Hf₃Ta₃ZrV₂ in R3 by DFT (PBEsol) => volume of the unit cell (hexagonal axes, 27 atoms) 494.3 Å³
PrOs₂ in Fd3̄m by r2SCAN meta-GGA => volume of the unit cell (24 atoms) 455.5 Å³